Computed values

| crystal | symmetry | functional | result |
|---|---|---|---|
| AgPbBiBr6 | P-31c | r2SCAN+rVV10 | principal component of the electric field gradient at the silver site -0.25 ×10²¹ V/m²; asymmetry parameter of the electric field gradient at Ag 0.00; principal component of the electric field gradient at the lead site 2.31 ×10²¹ V/m²; asymmetry parameter of the electric field gradient at Pb 0.00; principal component of the electric field gradient at the bismuth site 1.79 ×10²¹ V/m²; asymmetry parameter of the electric field gradient at Bi 0.00 |
| Rh2In2Ga | P4/mbm | DFT (r2SCAN) | principal component of the electric field gradient at the rhodium site 3.98 ×10²¹ V/m²; asymmetry parameter of the electric field gradient at Rh 0.07; principal component of the electric field gradient at the indium site 12.9 ×10²¹ V/m²; asymmetry parameter of the electric field gradient at In 0.94; In NQCC (absolute value) 240 MHz; highest nuclear quadrupole resonance frequency of indium 37.0 MHz |
| BaMg2O3 | Immm | DFT (r2SCAN) | principal component of the electric field gradient at the barium site 13.2 ×10²¹ V/m²; asymmetry parameter of the electric field gradient at Ba 0.14; Ba NQCC (absolute value) 75.0 MHz; highest nuclear quadrupole resonance frequency of barium 37.6 MHz; principal component of the electric field gradient at the magnesium site -0.24 ×10²¹ V/m²; asymmetry parameter of the electric field gradient at Mg 0.43 |
| Cs2RbTlI4 | P2/m | r2SCAN+rVV10 | principal component of the electric field gradient at the rubidium site 1.13 ×10²¹ V/m²; asymmetry parameter of the electric field gradient at Rb 0.38; Rb NQCC (absolute value) 3.65 MHz; highest nuclear quadrupole resonance frequency of rubidium 1.87 MHz; principal component of the electric field gradient at the thallium site 1.68 ×10²¹ V/m²; asymmetry parameter of the electric field gradient at Tl 0.01 |
| SrLa2HfO6 | R3 | DFT (r2SCAN) | principal component of the electric field gradient at the strontium site 5.48 ×10²¹ V/m²; asymmetry parameter of the electric field gradient at Sr 0.00; Sr NQCC (absolute value) 40.4 MHz; highest nuclear quadrupole resonance frequency of strontium 6.74 MHz; principal component of the electric field gradient at the hafnium site 6.73 ×10²¹ V/m²; asymmetry parameter of the electric field gradient at Hf 0.00 |
| Ba2CuAgP2 | P-6m2 | r2SCAN+rVV10 | principal component of the electric field gradient at the barium site -5.94 ×10²¹ V/m²; asymmetry parameter of the electric field gradient at Ba 0.00; Ba NQCC (absolute value) 33.9 MHz; highest nuclear quadrupole resonance frequency of barium 17.0 MHz; principal component of the electric field gradient at the copper site 10.8 ×10²¹ V/m²; asymmetry parameter of the electric field gradient at Cu 0.00 |
| MnPtSbO6 | Pc | r2SCAN+U | principal component of the electric field gradient at the manganese site 7.08 ×10²¹ V/m²; asymmetry parameter of the electric field gradient at Mn 0.61; Mn NQCC (absolute value) 56.5 MHz; highest nuclear quadrupole resonance frequency of manganese 16.0 MHz; principal component of the electric field gradient at the antimony site 6.07 ×10²¹ V/m²; asymmetry parameter of the electric field gradient at Sb 0.85 |
| RbYAuTe3 | Cmcm | r2SCAN+rVV10 | principal component of the electric field gradient at the rubidium site 1.24 ×10²¹ V/m²; asymmetry parameter of the electric field gradient at Rb 0.60; Rb NQCC (absolute value) 4.00 MHz; highest nuclear quadrupole resonance frequency of rubidium 2.11 MHz; principal component of the electric field gradient at the yttrium site -3.51 ×10²¹ V/m²; asymmetry parameter of the electric field gradient at Y 0.81 |
| BaNdGaO4 | P212121 | DFT (r2SCAN) | principal component of the electric field gradient at the barium site 11.1 ×10²¹ V/m²; asymmetry parameter of the electric field gradient at Ba 0.89; Ba NQCC (absolute value) 63.1 MHz; highest nuclear quadrupole resonance frequency of barium 35.4 MHz; principal component of the electric field gradient at the gallium site 7.02 ×10²¹ V/m²; asymmetry parameter of the electric field gradient at Ga 0.71 |
| RuPt5 | C2/m | DFT (r2SCAN) | principal component of the electric field gradient at the ruthenium site 1.06 ×10²¹ V/m²; Ru NQCC (absolute value) 11.8 MHz; highest nuclear quadrupole resonance frequency of ruthenium 3.45 MHz |
| NiFe2Ti3(PO4)6 | P1 | r2SCAN+U | principal component of the electric field gradient at the nickel site -1.05 ×10²¹ V/m²; asymmetry parameter of the electric field gradient at Ni 0.85; Ni NQCC (absolute value) 4.09 MHz; highest nuclear quadrupole resonance frequency of nickel 2.28 MHz |
| K3Na2IrO6 | C2/m | DFT (r2SCAN) | principal component of the electric field gradient at the sodium site 1.14 ×10²¹ V/m²; asymmetry parameter of the electric field gradient at Na 0.25; Na NQCC (absolute value) 2.87 MHz; highest nuclear quadrupole resonance frequency of sodium 1.45 MHz |
| KPbMnCl6 | C2/c | r2SCAN+U+rVV10 | principal component of the electric field gradient at the potassium site -1.16 ×10²¹ V/m²; asymmetry parameter of the electric field gradient at K 0.56; K NQCC (absolute value) 1.69 MHz; highest nuclear quadrupole resonance frequency of potassium 0.887 MHz; principal component of the electric field gradient at the lead site 17.4 ×10²¹ V/m²; asymmetry parameter of the electric field gradient at Pb 0.25 |
| Ca2GeB2O7 | P-421m | DFT (r2SCAN) | principal component of the electric field gradient at the calcium site -2.33 ×10²¹ V/m²; asymmetry parameter of the electric field gradient at Ca 0.57; Ca NQCC (absolute value) 2.30 MHz; highest nuclear quadrupole resonance frequency of calcium 0.476 MHz; principal component of the electric field gradient at the germanium site 5.36 ×10²¹ V/m²; asymmetry parameter of the electric field gradient at Ge 0.00 |
| AgBiO(AsO4) | C2/c | DFT (r2SCAN) | principal component of the electric field gradient at the silver site 10.8 ×10²¹ V/m²; asymmetry parameter of the electric field gradient at Ag 0.88; principal component of the electric field gradient at the bismuth site -42.5 ×10²¹ V/m²; asymmetry parameter of the electric field gradient at Bi 0.28; Bi NQCC (absolute value) 433 MHz; highest nuclear quadrupole resonance frequency of bismuth 71.7 MHz |
| Ba6Si2I3Cl | C2/m | r2SCAN+rVV10 | principal component of the electric field gradient at the silicon site 0.90 ×10²¹ V/m²; asymmetry parameter of the electric field gradient at Si 0.54; principal component of the electric field gradient at the chlorine site -2.12 ×10²¹ V/m²; asymmetry parameter of the electric field gradient at Cl 0.17; Cl NQCC (absolute value) 4.18 MHz; highest nuclear quadrupole resonance frequency of chlorine 2.10 MHz |
| NaAg2SbS4 | I-42m | r2SCAN+rVV10 | principal component of the electric field gradient at the antimony site 1.98 ×10²¹ V/m²; asymmetry parameter of the electric field gradient at Sb 0.00; Sb NQCC (absolute value) 26.0 MHz; highest nuclear quadrupole resonance frequency of antimony 7.80 MHz; principal component of the electric field gradient at the sulfur site 17.7 ×10²¹ V/m²; asymmetry parameter of the electric field gradient at S 0.38 |
| C7H7CuINO2 | P21/c | r2SCAN+rVV10 | principal component of the electric field gradient at the nitrogen site -6.50 ×10²¹ V/m²; asymmetry parameter of the electric field gradient at N 0.09; N NQCC (absolute value) 3.21 MHz; highest nuclear quadrupole resonance frequency of nitrogen 2.48 MHz; principal component of the electric field gradient at the copper site -5.62 ×10²¹ V/m²; asymmetry parameter of the electric field gradient at Cu 0.16 |
| Ni4Sb3Se5 | R3 | DFT (r2SCAN) | principal component of the electric field gradient at the antimony site 27.1 ×10²¹ V/m²; asymmetry parameter of the electric field gradient at Sb 0.22; Sb NQCC (absolute value) 355 MHz; highest nuclear quadrupole resonance frequency of antimony 106 MHz |
| Mg2Rh3Sn | Cmmm | DFT (r2SCAN) | principal component of the electric field gradient at the magnesium site -0.21 ×10²¹ V/m²; asymmetry parameter of the electric field gradient at Mg 0.88; Mg NQCC (absolute value) 1.02 MHz; highest nuclear quadrupole resonance frequency of magnesium 0.276 MHz; principal component of the electric field gradient at the tin site 6.58 ×10²¹ V/m²; asymmetry parameter of the electric field gradient at Sn 0.47 |
| Ba4Cu3Zn | Pmm2 | DFT (r2SCAN) | principal component of the electric field gradient at the zinc site 4.04 ×10²¹ V/m²; asymmetry parameter of the electric field gradient at Zn 0.77; Zn NQCC (absolute value) 11.9 MHz; highest nuclear quadrupole resonance frequency of zinc 3.28 MHz |
| Ca2Ir2Sb | C2/c | DFT (r2SCAN) | principal component of the electric field gradient at the calcium site 3.10 ×10²¹ V/m²; asymmetry parameter of the electric field gradient at Ca 0.98; Ca NQCC (absolute value) 3.05 MHz; highest nuclear quadrupole resonance frequency of calcium 0.587 MHz; principal component of the electric field gradient at the antimony site 8.92 ×10²¹ V/m²; asymmetry parameter of the electric field gradient at Sb 0.81 |
| C4H20MnN4Te2 | C2/c | r2SCAN+rVV10 | principal component of the electric field gradient at the manganese site 5.05 ×10²¹ V/m²; asymmetry parameter of the electric field gradient at Mn 0.13; Mn NQCC (absolute value) 40.3 MHz; highest nuclear quadrupole resonance frequency of manganese 12.1 MHz; principal component of the electric field gradient at the tellurium site 82.3 ×10²¹ V/m²; asymmetry parameter of the electric field gradient at Te 0.08 |
| SrMnF4 | I41/a | r2SCAN+U | principal component of the electric field gradient at the strontium site -0.51 ×10²¹ V/m²; asymmetry parameter of the electric field gradient at Sr 0.00; Sr NQCC (absolute value) 3.79 MHz; highest nuclear quadrupole resonance frequency of strontium 0.632 MHz; principal component of the electric field gradient at the manganese site 1.67 ×10²¹ V/m²; asymmetry parameter of the electric field gradient at Mn 0.00 |